Computed values

Sr5Te4Se (I4/mmm) / r2SCAN+rVV10 shifted to the HSE06 gap / calculated absorption edge offset above E$_g$ 0.63 eV / photon energy at which the direct absorption coefficient reaches 10 μm⁻¹ 3.39 eV / direct optical absorption coefficient α at λ = 589 nm 0.00 per μm / limiting efficiency of a 0.5-micrometre-thick solar cell based on the direct absorption spectrum 3.0 %
CsNbCl$_6$ (cesium niobium chloride) (R-3, rhombohedral), 6 GPa / PET-MAD-S 1.6 (machine-learned potential) / lowest zone-center optical phonon frequency (negative if imaginary) 78.91 1/cm
Li-Zr-Ir-Pb compound LiZrIrPb (F-43m, cubic) / LDA / volume per atom 16.9 Å³/atom
MgZnCoF$_6$ (magnesium zinc cobalt fluoride) (P-31c, trigonal) / r2SCAN+U / saturation magnetisation μ_0M_s 0.35 T
RbAg$_3$S$_2$ (rubidium silver sulfide) (C2/m, monoclinic) / r2SCAN / phonon contribution to the Helmholtz free energy (T = 50 K) 20 meV per atom / phonon contribution to the Helmholtz free energy (T = 100 K) 11 meV per atom / phonon contribution to the Helmholtz free energy (T = 200 K) -20 meV per atom / phonon contribution to the Helmholtz free energy (T = 298 K) -62 meV per atom / phonon contribution to the Helmholtz free energy (T = 600 K) -235 meV per atom / phonon contribution to the Helmholtz free energy (T = 1000 K) -524 meV per atom
Zr$_2$S$_3$ (zirconium sulfide) (P2$_1$/m, monoclinic) / r2SCAN / magnetization M 0.00 Bohr magnetons per atom
Rb$_3$PaSe$_8$ (rubidium protactinium selenide) (I-42m, tetragonal) / r2SCAN+SOC / spin splitting of the valence band 0.00 meV / conduction-band spin splitting 23 meV / spin-splitting strength α in the conduction band 0.13 eV Å
K4IrO4 (C2/m) / r2SCAN / O a-axis RMS displacement at 298 K 0.163 angstrom / √⟨u_b²⟩ of O at 298 K 0.101 angstrom / rms displacement of O along c at 298 K 0.146 angstrom
CsRb3K2Sb2 (P3m1) / r2SCAN+SOC / spin splitting of the valence band 83 meV / conduction-band spin splitting 0.00 meV
Rh6Zn5B (Immm), (001) surface, 12.2 Å film / PBEsol / work function 4.76 eV
NaCd$_4$P$_3$ (sodium cadmium phosphide) (R-3m, rhombohedral), conduction electrons / HSE06+SOC / S (600 K, doping 1e+18 cm⁻³) -296 μV K⁻¹ / S (600 K, doping 1e+19 cm⁻³) -138 μV K⁻¹ / S (600 K, doping 1e+20 cm⁻³) -72 μV K⁻¹
Ba5Mg (P4/mmm) / r2SCAN / volume per atom 59.0 Å³/atom
Li$_2$YSbTe$_4$ (P2/m, monoclinic) / PBEsol / incompressibility 36 GPa
alpha-RuI$_3$ (R-3, rhombohedral) / r2SCAN+rVV10 / saturation magnetisation μ_0M_s 0.089 T / degree of spin polarisation at the Fermi energy -98 %
NaZnPO4 (P21/c), Na vacancy / r2SCAN with HSE06 band edges (remark: further charges may be stable) / photoluminescence linewidth at 300 K for recombination of a conduction-band electron with the defect in charge state 0 0.82 eV
Sc$_2$Ag$_2$C (scandium silver carbide) (R-3m, rhombohedral) / r2SCAN / calculated E$_{gap}$ 0.00 eV
K$_2$CuCr$_2$O$_8$·2H$_2$O (P-1, triclinic) / r2SCAN+U / volume per atom 12.1 Å³/atom
Ba-Fe-Al compound BaFe$_2$Al$_3$ (Cmcm, orthorhombic) / r2SCAN / density of electronic states at ε$_F$ 0.57 per eV per atom
KNaHgI$_4$ (potassium sodium mercury iodide) (P2$_1$/m, monoclinic) / r2SCAN+rVV10 / potassium electric field gradient (V$_{zz}$) -0.81 ×10²¹ V/m² / EFG asymmetry parameter η at the K site 0.25 / K quadrupolar coupling magnitude 1.17 MHz / highest zero-field quadrupole resonance frequency of the K nuclei 0.593 MHz / sodium electric field gradient (V$_{zz}$) -0.52 ×10²¹ V/m² / EFG asymmetry parameter η at the Na site 0.31
C$_{11}$H$_{16}$Cl$_2$N$_2$OPd (C2, monoclinic) / r2SCAN+rVV10 / electron effective mass in a direction tilted 3 degrees from the c axis 2.6 m_0 / electron m* (∥ b) 4.9 m_0 / electron mass in a direction 3° away from the perpendicular to the b–c plane 37 m_0
HfTa$_2$C$_2$ (hafnium tantalum carbide) (Immm, orthorhombic), (1 0 3) facet / r2SCAN / work function 3.88 eV
AgGaSiS$_4$ (I-4, tetragonal), Sr$_{\mathrm{Ag}}$ defect / r2SCAN with HSE06 band edges (remark: further charges may be stable) / (-/+) CTL above the VBM 2.91 eV / (-/+) CTL below the CBM 0.65 eV / (3-/-) CTL above the VBM 3.25 eV / (3-/-) CTL below the CBM 0.31 eV
Sc3NiGe3 (C2/m) / r2SCAN / average Bader charge of Sc 1.51 e / average Bader charge of Ni -0.65 e / average Bader charge of Ge -1.29 e
BaSrMnS$_3$ (barium strontium manganese sulfide) (Pnma, orthorhombic) / r2SCAN+rVV10 / per-atom electron population of the occupied Ba(5p) states 6.0 / VBM-referenced center of mass of the occupied Ba 5p partial DOS -12.41 eV / per-atom electron population of the occupied Mn(3d) states 5.4 / VBM-referenced center of mass of the occupied Mn 3d partial DOS -2.36 eV / per-atom electron population of the occupied S(3p) states 5.3 / VBM-referenced center of mass of the occupied S 3p partial DOS -2.20 eV
TiMoCAs (P-6m2) / PET-OMat-S (machine-learned potential) / volume per atom 13.3 Å³/atom
amorphous LaO$_x$N$_y$ (O:N = 87:13) / r2SCAN+rVV10 (remark: a learned potential made the glass) / Cahill–Pohl κ$_{min}$ at 300 K 0.65 W/(m·K) / Cahill minimum lattice thermal conductivity κ$_{min}$ at high temperature 0.69 W/(m·K) / P-wave velocity V$_P$ 4.28 km s⁻¹ / transverse sound speed c$_T$ 2.14 km s⁻¹
Nb$_2$CN (Amm2, orthorhombic) / PBEsol / e-ph coupling constant 0.626 / electron mean free path (EMFP) at 300 K 3.456 nm
Sr$_2$VF$_7$ (strontium vanadium fluoride) (P2$_1$/c, monoclinic) / r2SCAN+U / band gap pressure coefficient 4.9 meV/GPa / calculated slope of E$_g$ versus the natural logarithm of volume -0.39 eV / calculated slope of the minimum direct gap vs. ln(V/V$_0$) -0.50 eV / normalized volume derivative of the magnetic moment, (V/M)(dM/dV) 0.03 / bulk modulus 80.4 GPa
K$_3$LuTa$_2$O$_8$ (potassium lutetium tantalum oxide) (P-3m1, trigonal), lattice fixed to that of K$_3$LuV$_2$O$_8$ / HSE06+BSE (remark: doubtful) / lowest direct exciton binding energy 1.470 eV / lowest dipole-allowed exciton energy 4.643 eV / refractive index at 589 nm including excitonic effects 1.884
BaPt2B2C (I4/mmm) / PET-OMat-S (machine-learned potential) / lowest zone-center optical phonon frequency (negative if imaginary) 91.92 1/cm
Pb$_7$TiO$_{16}$ (lead titanium oxide) (Immm, orthorhombic) / HSE06 / magnetization M 0.00 Bohr magnetons per atom
NaYRuH6 (F-43m), -1.6% biaxial strain in the (111) plane / r2SCAN (remark: without LO-TO splitting) / ω$_{max}$(Γ) 1903 1/cm